Computed values

YTiRu<sub>2</sub> intermetallic [No. 123]
functional: r²SCAN
electric field gradient V<sub>zz</sub> at Y: -4.30 ×10²¹ V/m²
yttrium electric field gradient (EFG) asymmetry parameter: 0.00
electric field gradient V<sub>zz</sub> at Ti: 0.41 ×10²¹ V/m²
titanium electric field gradient (EFG) asymmetry parameter: 0.00
abs(C<sub>Q</sub>) for Ti: 2.45 MHz
highest zero-field quadrupole resonance frequency of the Ti nuclei: 0.525 MHz